{"formula": "LiNbO3-type MnTiO₃", "xc": "DFT (r2SCAN)", "maximal altermagnetic spin-splitting energy [eV]": 0.06, "E(lowest non-altermagnetic order) − E(lowest altermagnetic order) [meV per magnetic atom]": 4.7}